DFT results

Formula  Space group  Method  Remark  Net magnetic moment [μB/formula unit]
Ti$_3$PtCo$_2$  P4/mmm, tetragonal  DFT (PBEsol)  -  1.03
Mn$_3$Sn  Pm$\bar{3}$n, cubic  hybrid DFT (HSE06)  not the ground state  12.10
Nb$_4$C$_3$O$_2$  Cm, monoclinic  DFT (r2SCAN)  -  0.00
CaFe2O4-type BaEr$_2$O$_4$  -  DFT (r2SCAN)  4f moments left out  0.00
spinel-type Fe$_2$AlO$_4$  -  PBE+U  -  9.00
PdFePt$_5$  Cm, monoclinic  DFT (PBEsol)  another spin order may be lower  4.4
Li2ZnSe2  P2/m  r²SCAN+rVV10  -  0.00
Li4P2Se6  P-31m  r²SCAN+rVV10  -  0.00
Zn$_2$ThGe$_4$O$_{12}$  P4/nbm, tetragonal  DFT (r2SCAN)  -  0.00
Co$_3$V$_2$O$_9$  P$\bar{1}$, triclinic  DFT (r2SCAN)  -  0.00
CsCrGeO$_4$  Pna2$_1$, orthorhombic  DFT (r2SCAN)  another spin order may be lower  3.00
La$_3$Mg$_2$RuO$_9$  P2$_1$/c, monoclinic  DFT (r2SCAN)  -  0.00
K3NaLa4O8  Pmm2  DFT (r2SCAN)  -  0.00
WSi2N4  P63/mmc  r²SCANh  -  0.00
SrEuCa$_{12}$  R$\bar{3}$, rhombohedral  DFT (PBEsol)  another spin order may be lower  7.80
CsRbCdSiSe$_4$  Pca2$_1$, orthorhombic  DFT (r2SCAN)  -  0.00